DFT results

Cs3As7 [P21/m] / PBEsol / unit cell volume 755.8 Å³ / number of formula units Z 2